DFT results

According to PET-OMat-S (machine-learned potential), vanadium dioxide in Cmcm, no. 63 has a unit cell volume (24 atoms) of 302.7 Å³.

At the r2SCAN level, Hf4PdPtNi2Si4 in Pm, no. 6 shows a unit cell volume of 206.5 Å³ and a number of formula units Z of 1.

According to HSE06+D3, CAsF5N2OTe2 in P21/c has a unit cell volume of 809.2 Å³, a number of formula units Z of 4 and a volume per atom of 16.86 Å³.

At the PBEsol level, Ca4Al3GaO10 in C2/m shows a cell volume V of 417.8 Å³, a number of atoms in the cell of 36 and a volume per atom of 11.61 Å³.